With DFT-r2SCAN, we obtain for the (101̄2) surface plane of Zr₂HfC₃ (P3̄m1) a r2SCAN-calculated energy of nondissociative adsorption of H₂O of -0.70 eV.